CuSiNS [P6_3mc, no. 186] by r2SCAN -> volume of the conventional unit cell 156.1 Å³, number of formula units Z 2, volume per atom 19.51 Å³
Bi4PbIn4 [I4/m, no. 87] by r2SCAN+rVV10 -> volume of the conventional unit cell 525.2 Å³, number of formula units Z 2